BiBO3 [P2/c]
functional: DFT-r2SCAN
volume of the conventional unit cell (10 atoms): 129.7 Å³

LaAgSb2 [P4/nmm, No. 129]
functional: r2SCAN+D4
unit cell volume: 212.1 Å³
number of formula units Z: 2

Pb2ZrHfO6 [Amm2, No. 38]
functional: DFT-PBEsol
volume of the unit cell (20 atoms): 286.6 Å³
volume per atom: 14.33 Å³

Pd8Sn3 [C2/m, No. 12]
functional: DFT-HSE06
cell volume V: 356.8 Å³
number of atoms in the cell: 22
volume per atom: 16.22 Å³